First-principles data

## U3ZrSb5 (#193)
r²SCAN+rVV10 results
energy above hull: 0.0 meV/atom
cohesive energy: 4.95 eV/atom
states at Fermi level: 0.56 per eV per atom
unenhanced Sommerfeld coefficient: 11.88 mJ/(mol K²)
density: 10.03 g/cm³
formation energy with spin-orbit coupling: -0.722 eV/atom

## Y4SiPTe2 (#10)
r²SCAN+rVV10 results
energy above hull: 1 meV/atom
cohesive energy: 5.42 eV/atom
states at Fermi level: 0.28 per eV per atom
unenhanced Sommerfeld coefficient: 5.20 mJ/(mol K²)
density: 5.26 g/cm³
formation energy with spin-orbit coupling: -1.577 eV/atom

## ZrCu4Ga (F-43m)
r2SCAN results
energy above hull: 112 meV/atom
cohesive energy: 4.17 eV/atom
states at Fermi level: 0.56 per eV per atom
unenhanced Sommerfeld coefficient: 7.92 mJ/(mol K²)
density: 8.36 g/cm³

## Ti3Nb2Mo3 (#71)
r2SCAN results
energy above hull: 60 meV/atom
cohesive energy: 5.52 eV/atom
states at Fermi level: 1.27 per eV per atom
unenhanced Sommerfeld coefficient: 24.00 mJ/(mol K²)
density: 7.79 g/cm³

## ScPtGaGe (#36)
r2SCAN results
energy above hull: 67 meV/atom
cohesive energy: 4.95 eV/atom
states at Fermi level: 0.41 per eV per atom
unenhanced Sommerfeld coefficient: 3.84 mJ/(mol K²)
density: 9.39 g/cm³
formation energy with spin-orbit coupling: -0.832 eV/atom

## Sc5Ni4Cu (#123)
r2SCAN results
energy above hull: 1 meV/atom
cohesive energy: 4.69 eV/atom
states at Fermi level: 0.69 per eV per atom
unenhanced Sommerfeld coefficient: 16.4 mJ/(mol K²)
density: 5.48 g/cm³

## SrAu3Ga5 (#63)
r2SCAN results
energy above hull: 66 meV/atom
cohesive energy: 3.30 eV/atom
states at Fermi level: 0.26 per eV per atom
unenhanced Sommerfeld coefficient: 5.58 mJ/(mol K²)
density: 9.33 g/cm³
formation energy with spin-orbit coupling: -0.397 eV/atom

## Ta2RuPt (#12)
r2SCAN results
energy above hull: 71 meV/atom
cohesive energy: 7.46 eV/atom
states at Fermi level: 0.69 per eV per atom
unenhanced Sommerfeld coefficient: 6.44 mJ/(mol K²)
density: 17.01 g/cm³
formation energy with spin-orbit coupling: -0.493 eV/atom

## Zr2Pt2Bi (#127)
r2SCAN results
energy above hull: 106 meV/atom
cohesive energy: 5.86 eV/atom
states at Fermi level: 0.54 per eV per atom
unenhanced Sommerfeld coefficient: 6.35 mJ/(mol K²)
density: 12.69 g/cm³
formation energy with spin-orbit coupling: -0.814 eV/atom

## HoRh3C (#221)
r2SCAN results
energy above hull: 20 meV/atom
states at Fermi level: 0.09 per eV per atom
unenhanced Sommerfeld coefficient: 1.05 mJ/(mol K²)
density: 11.4 g/cm³

## Sc5RhPd2 (Pbam)
r2SCAN results
energy above hull: 38 meV/atom
cohesive energy: 4.95 eV/atom
states at Fermi level: 0.65 per eV per atom
unenhanced Sommerfeld coefficient: 12.32 mJ/(mol K²)
density: 5.79 g/cm³

## Dy4CoCd (F-43m)
r2SCAN results
energy above hull: 0.0 meV/atom
states at Fermi level: 0.71 per eV per atom
unenhanced Sommerfeld coefficient: 10.02 mJ/(mol K²)
density: 9.21 g/cm³

## MnFe5Rh6 (#65)
r2SCAN results
energy above hull: 0.0 meV/atom
cohesive energy: 5.22 eV/atom
states at Fermi level: 0.56 per eV per atom
unenhanced Sommerfeld coefficient: 16.0 mJ/(mol K²)
density: 9.71 g/cm³

## Sc2AuZn (P4/mmm)
r2SCAN results
energy above hull: 0.0 meV/atom
cohesive energy: 3.89 eV/atom
states at Fermi level: 0.39 per eV per atom
unenhanced Sommerfeld coefficient: 3.68 mJ/(mol K²)
density: 7.75 g/cm³
formation energy with spin-orbit coupling: -0.672 eV/atom

## Sr2PdO4 (#139)
r2SCAN results
energy above hull: 50 meV/atom
cohesive energy: 4.74 eV/atom
states at Fermi level: 0.38 per eV per atom
unenhanced Sommerfeld coefficient: 6.23 mJ/(mol K²)
density: 5.91 g/cm³

## Sc2Ti2Ge2C (#139)
r2SCAN results
energy above hull: 26 meV/atom
cohesive energy: 5.58 eV/atom
states at Fermi level: 0.52 per eV per atom
unenhanced Sommerfeld coefficient: 8.54 mJ/(mol K²)
density: 4.80 g/cm³

## Ba3Au3Ga2 (#63)
r2SCAN results
energy above hull: 83 meV/atom
cohesive energy: 3.42 eV/atom
states at Fermi level: 0.61 per eV per atom
unenhanced Sommerfeld coefficient: 11.44 mJ/(mol K²)
density: 8.18 g/cm³
formation energy with spin-orbit coupling: -0.675 eV/atom

## BaRh2Bi2 (Fddd)
r²SCAN+rVV10 results
energy above hull: 76 meV/atom
cohesive energy: 4.26 eV/atom
states at Fermi level: 0.68 per eV per atom
unenhanced Sommerfeld coefficient: 8.05 mJ/(mol K²)
density: 9.64 g/cm³
formation energy with spin-orbit coupling: -0.429 eV/atom

## AgAl4 (#71)
r2SCAN results
energy above hull: 48 meV/atom
cohesive energy: 3.42 eV/atom
states at Fermi level: 0.34 per eV per atom
unenhanced Sommerfeld coefficient: 3.95 mJ/(mol K²)
density: 4.40 g/cm³

## Sc4Rh2InGa (#166)
r2SCAN results
energy above hull: 102 meV/atom
cohesive energy: 4.78 eV/atom
states at Fermi level: 0.53 per eV per atom
unenhanced Sommerfeld coefficient: 9.92 mJ/(mol K²)
density: 6.40 g/cm³

## BaLa4S5 (#12)
r²SCAN+rVV10 results
energy above hull: 27 meV/atom
cohesive energy: 5.89 eV/atom
states at Fermi level: 0.49 per eV per atom
unenhanced Sommerfeld coefficient: 11.4 mJ/(mol K²)
density: 5.37 g/cm³

## Y3Mg3PdZn2 (P-62m)
r2SCAN results
energy above hull: 13 meV/atom
cohesive energy: 3.15 eV/atom
states at Fermi level: 1.03 per eV per atom
unenhanced Sommerfeld coefficient: 21.78 mJ/(mol K²)
density: 4.74 g/cm³

## BaSrCu2As4 (#38)
r2SCAN results
energy above hull: 34 meV/atom
cohesive energy: 3.61 eV/atom
states at Fermi level: 0.27 per eV per atom
unenhanced Sommerfeld coefficient: 5.12 mJ/(mol K²)
density: 6.14 g/cm³

## Ag7Zn5Sn (#44)
r2SCAN results
energy above hull: 46 meV/atom
cohesive energy: 2.36 eV/atom
states at Fermi level: 0.27 per eV per atom
unenhanced Sommerfeld coefficient: 8.2 mJ/(mol K²)
density: 9.05 g/cm³
formation energy with spin-orbit coupling: 0.007 eV/atom